First-principles data

TiVC2 (R-3m) by PET-OMAD-S (machine-learned potential) -> conventional cell volume (hexagonal axes) 110.9 Å³, number of atoms in the cell 12, volume per atom 9.241 Å³
In6Ga2TeSe7 (No. 8) by HSE06+D3 -> unit cell volume (32 atoms) 951.7 Å³
LiBaF3 (Pm-3m) by DFT (PBEsol) -> conventional cell volume 62.56 Å³, number of formula units Z 1
PtIrF8 (P-1) by r2SCAN meta-GGA -> unit cell volume (Z = 1) 126.0 Å³
Li3Ni2Si2 (No. 166) by r2SCAN meta-GGA -> unit cell volume (hexagonal axes) 247.2 Å³, number of formula units Z 3, volume per atom 11.77 Å³
W2TiVO8 (No. 71) by DFT (PBE) (remark: not the ground state) -> conventional cell volume 262.6 Å³, number of formula units Z 2
CuV2O6 (P-1) by r2SCAN meta-GGA -> unit cell volume (Z = 1) 110.4 Å³
rock salt GeC by GFN1-xTB (tight binding) -> conventional cell volume (Z = 4) 84.97 Å³, volume per atom 10.62 Å³
Ag5PO4 (No. 82) by r²SCAN+rVV10 -> unit cell volume (20 atoms) 278.4 Å³
Hf2Al5Ge (No. 115) by r2SCAN meta-GGA -> unit cell volume 134.6 Å³, number of atoms in the cell 8, volume per atom 16.82 Å³
Sr3Mg2Sb4 (C2/m) by r²SCAN+rVV10 -> cell volume V (18 atoms) 570.2 Å³, volume per atom 31.68 Å³
AuNi7 (No. 225) by AM05 -> cell volume V (32 atoms) 359.4 Å³
In3Al2PSb4 (No. 160) by PET-OMat-S (machine-learned potential) -> unit cell volume (hexagonal axes) 955.2 Å³, number of formula units Z 3
Mn6GaSn (No. 187) by MACE-MPA-0 (machine-learned potential) -> unit cell volume (8 atoms) 106.6 Å³
Cu3Au-type VPt3 by vdW-DF-C09 -> unit cell volume (Z = 1) 58.27 Å³
Ba2TeBr2 (No. 166) by r²SCAN+D3(BJ) -> unit cell volume (hexagonal axes) 633.2 Å³, number of formula units Z 3, volume per atom 42.22 Å³
MgZrIrAl (F-43m) by r2SCAN meta-GGA -> unit cell volume (Z = 4) 264.6 Å³
A15 Mo3Ga (No. 223) by PET-OMAD-S (machine-learned potential) -> unit cell volume (Z = 2) 118.4 Å³
Sc2ZnSnO6 (No. 146) by rigid-ion Morse (force field) -> unit cell volume (hexagonal axes) 344.9 Å³, number of formula units Z 3
TiVGe (P4/nmm) by r2SCAN meta-GGA -> unit cell volume 89.94 Å³, number of formula units Z 2
WMoSi4 (C2/m) by DFT (PBEsol) -> unit cell volume 160.0 Å³, number of formula units Z 2
Li2ClBr (No. 166) by DFT-LDA -> volume of the conventional unit cell (hexagonal axes) 207.6 Å³, number of formula units Z 3
CrAu3 (No. 221) by DFT (PBE) -> cell volume V 69.76 Å³, number of atoms in the cell 4
VFeIrAl (F-43m) by r2SCAN meta-GGA -> unit-cell volume (Z = 4) 208.2 Å³, volume per atom 13.01 Å³
HfZr2TiN4 (No. 25) by HSE06 hybrid DFT -> cell volume (8 atoms) 89.58 Å³
MgAcGeBr (No. 12) by rev-vdW-DF2 -> cell volume 489.0 Å³, number of atoms in the cell 16
Tl3SbF6 (R3) by HSE06 hybrid DFT -> unit-cell volume (hexagonal axes) 638.0 Å³, number of formula units Z 3
smithsonite (ZnCO3) (No. 167) by r²SCAN+rVV10 -> cell volume V (hexagonal axes, 30 atoms) 276.9 Å³
NiSi3 (R-3m) by r2SCAN meta-GGA -> volume of the conventional unit cell (hexagonal axes, 144 atoms) 2147 Å³, volume per atom 14.91 Å³
NaRb2TlF6 (No. 148) by r²SCAN+rVV10 -> unit cell volume (hexagonal axes) 498.4 Å³, number of atoms in the cell 30
Mn2Rh3Bi (No. 164) by DFT (PBEsol) -> unit cell volume (6 atoms) 91.28 Å³
K2TlFe3O6 (No. 1) by r2SCAN meta-GGA -> cell volume V (Z = 1) 210.0 Å³, volume per atom 17.50 Å³